DFT results

O'3-NaNiO2 (C2/m); r2SCAN+rVV10; cell volume (8 atoms): 77.28 Å³; volume per atom: 9.660 Å³
LiPb (Pmmn); PBE+D3(BJ); cell volume (4 atoms): 92.51 Å³
hcp silver (P63/mmc); r2SCAN meta-GGA; cell volume: 34.64 Å³; number of atoms in the cell: 2
Y4CTe (C2/c); r2SCAN meta-GGA; cell volume: 639.1 Å³; number of atoms in the cell: 24